Simulation summary

Task: estimate the WC result for Pd$_5$Ca (P6/mmm).
Answer: unit cell volume 106.0 Å³, number of atoms in the cell 6 and volume per atom 17.67 Å³

Task: estimate the PBEsol result for Zn$_2$HgMgS$_4$ (I$\bar{4}$2m).
Answer: unit cell volume (16 atoms) 343.1 Å³

Task: estimate the optB88-vdW result for CdTi$_2$N (Cmcm).
Answer: unit cell volume 230.9 Å³, number of atoms in the cell 16 and volume per atom 14.43 Å³

Q: What does LDA give for Nb$_2$Ti (P6$_3$/mmc)?
A: The unit cell volume is 101.1 Å³ and the number of atoms in the cell is 6.

Q: What does PBEsol give for NbLiO$_3$ (C2/m)?
A: The unit cell volume is 238.9 Å³, the number of atoms in the cell is 20 and the volume per atom is 11.95 Å³.

Q: What does r²SCAN+D3(BJ) give for Pt$_2$SnS$_2$Se$_4$ (P3m1)?
A: The unit cell volume is 196.3 Å³ and the number of formula units Z is 1.

Q: What does B3PW91 give for AgLiTl$_2$Br$_2$Cl$_2$ (Pmm2)?
A: The unit cell volume is 237.9 Å³, the number of formula units Z is 1 and the volume per atom is 29.74 Å³.

Q: What does r²SCAN+rVV10 give for BiHg4GaS4 (F-43m)?
A: The unit cell volume is 1392 Å³ and the number of formula units Z is 4.

Q: What does PBE give for CaBaGe (P6$_3$/mmc)?
A: The unit cell volume (6 atoms) is 196.7 Å³.

Task: estimate the PET-OMat-S+D3(BJ) (machine-learned potential) result for ZrHf$_3$Se$_8$ (C2/m).
Answer: unit cell volume (24 atoms) 583.0 Å³ and volume per atom 24.29 Å³

Task: estimate the r²SCANh result for IrSn$_{14}$Ti$_4$SbO$_{40}$ (P$\bar{1}$).
Answer: unit cell volume (Z = 1) 693.6 Å³

Q: What does HISS give for AgTi$_3$ (Pm$\bar{3}$n)?
A: The unit cell volume (8 atoms) is 133.0 Å³ and the volume per atom is 16.62 Å³.

Task: estimate the PET-MAD-S 1.6+D3(BJ) (machine-learned potential) result for Te$_2$O$_3$F$_2$ (P$\bar{1}$).
Answer: unit cell volume 196.9 Å³ and number of formula units Z 2

Q: What does PBEsol give for Ti8C5 (R-3m)?
A: The unit cell volume (hexagonal axes, 39 atoms) is 470.7 Å³.

Task: estimate the MS0 result for Pt$_4$Nb (I4/m).
Answer: unit cell volume 151.3 Å³, number of formula units Z 2 and volume per atom 15.13 Å³

Q: What does PBEsol give for B$_3$PSb$_2$ (P3m1)?
A: The unit cell volume (12 atoms) is 188.0 Å³ and the volume per atom is 15.67 Å³.